Computed values

r2SCAN run on Zr4Al3 (P6/mmm) finished: DOS at EF = 0.47 per eV per atom
r2SCAN run on Sc5Fe2Te2 (Cmcm) finished: DOS at EF with SOC = 0.43 per eV per atom
r²SCAN with HSE06 band edges run on Ca3Ge4 (P6_3/m), B(Ge) center, defect at 2d (2/3, 1/3, 0.25), optimal synthesis conditions for its formation finished: ΔEf(q = 0) with the Fermi energy at the VBM = 1.68 eV, ΔEf(q = -1) with the Fermi energy at the VBM = 1.70 eV
r2SCAN run on YScRuIr (F-43m) (remark: metallic, and in good metals electrons carry most of the heat) finished: B/G ratio = 2.23, longitudinal sound velocity = 4.89 km s⁻¹, transverse acoustic velocity = 2.59 km s⁻¹, mean acoustic wave velocity = 2.90 km s⁻¹, T_Debye = 329 K, minimum lattice thermal conductivity = 0.82 W/mK
r2SCAN run on CaHfZrN3 (P-3m1) finished: smallest principal plasma frequency ħω_p = 2.33 eV, ratio of the second-largest to the largest principal plasma energy = 1, α_sol (flat surface) = 52 %, visible light transmittance of a film 200 nm thick = 10 %, −ε1/ε2 at 555 nm = 0.00, power reflection coefficient at 555 nm = 12 %
HSE06 run on CsTl2F3 (Pmc2_1) finished: calculated lowest direct bandgap = 3.31 eV, calculated band gap including spin-orbit coupling = 3.13 eV, calculated smallest direct gap including spin–orbit coupling (SOC) = 3.21 eV
r²SCAN+rVV10 run on Pb2SbAt (R-3m) finished: reflectance at 450 nm = 68 %, reflectance at 550 nm = 60 %, reflectance at 633 nm = 62 %, reflectance at 650 nm = 61 %
HSEsol run on pyrochlore Y2Ti2O7 finished: calculated lowest direct bandgap = 4.57 eV, theoretical density = 5.13 g cm⁻³, energy above the convex hull of competing phases = 5 meV per atom; vs expt.: density 5030 kg/m³
HSE06 run on ErOBr (P4/nmm) (remark: 4f levels left out) finished: calculated lowest direct bandgap = 5.58 eV
r2SCAN run on Y7Ru2Te2 (Imm2) finished: largest site-resolved magnetic moment = 0.31 Bohr magnetons, magnetization = 0.07 T, magnitude of the spin polarization at the Fermi level = 17 %
r²SCAN with HSE06 band edges run on KY3F10 (Fm-3m), Y(i) center finished: luminescence band width at 300 K for capture of a hole by the defect with charge +2 = 0.69 eV
HSE06 run on AlPS4 (P21/c) finished: calculated bandgap in the monolayer limit = 3.54 eV